Calculated properties

| crystal | symmetry | case | theory | remark | Seebeck coefficient at 300 K (doping 1e+18 per cm³) [μV/K] | Seebeck coefficient at 300 K (doping 1e+19 per cm³) [μV/K] | Seebeck coefficient at 300 K (doping 1e+20 per cm³) [μV/K] | Seebeck coefficient at 300 K (doping 1e+21 per cm³) [μV/K] |
|---|---|---|---|---|---|---|---|---|
| lithium lanthanum tetraphosphate | C2/c, No. 15 | p-type transport | r²SCAN with spin–orbit coupling | The holes are so heavy that they may hop rather than move in bands, which the calculation assumes | 819 | 621 | 422 | 224 |